Calculated properties

NiBO3 [R-3c, rhombohedral] by r2SCAN+rVV10 → total spin moment per formula unit 1.0 μB
Cs2PuCl6 [Fm-3m, cubic] by r2SCAN+U → total spin moment per formula unit 4.00 μB